Computed values

Ba5Sb4 (Cmce, orthorhombic), H at an interstitial site (H_{i}), growth conditions giving the lowest defect formation energy / r²SCAN+rVV10 with HSE06 band edges / defect formation energy with E_F halfway between the VBM and CBM: 1.15 eV
Sr2ZnSi2O7 (P-421m), Al on Si's site, in the growth that favours it most / r²SCAN with HSE06 band edges (remark: further charges may be stable) / defect formation energy with E_F halfway between the VBM and CBM: 0.28 eV
ordered In0.75Ga0.25N (Cm, monoclinic), N vacancy defect (VN), 2a site (0.43, 0, 0.1), in equilibrium with the host's decomposition products / r²SCAN with HSE06 band edges (remark: further charges may be stable) / defect formation energy with E_F halfway between the VBM and CBM: 0.02 eV
La(CN2)Cl (P21/m), interstitial Cl, in equilibrium with the phases into which the crystal would decompose / r²SCAN with HSE06 band edges (remark: further charges may be stable) / defect formation energy with E_F halfway between the VBM and CBM: 4.87 eV
Zn2Cu2Ca3As4 (P-3m1, trigonal), As-site O (OAs), 2d (1/3, 2/3, z) with z = 0.39, growth limit where the defect's ΔH_f is lowest / r²SCAN with HSE06 band edges (remark: further charges may be stable) / defect formation energy with E_F halfway between the VBM and CBM: 2.17 eV
calcium metagermanate perovskite (Pnma, orthorhombic), O vacancy defect (VO), Wyckoff 8d, x = 0.21, y = 0.54, z = 0.71, optimal growth conditions for forming this defect / r²SCAN with HSE06 band edges / defect formation energy with E_F halfway between the VBM and CBM: 0.01 eV
ordered Mg0.75Zn0.25Te (P-43m, cubic), Zn-site Li (LiZn), growth conditions giving the lowest defect formation energy / r²SCAN+rVV10 with HSE06 band edges (remark: further charges may be stable) / defect formation energy with E_F halfway between the VBM and CBM: 0.05 eV
Cu2InAlTe4 (I-42m), interstitial H, in the growth that favours it most / r²SCAN+rVV10 with HSE06 band edges / defect formation energy with E_F halfway between the VBM and CBM: 1.79 eV